Computed values

## CuAu-ordered GaAlN<sub>2</sub>, under biaxial strain of +2.4% in the (001) plane
PBEsol results
mean electron mass: 0.25 m_e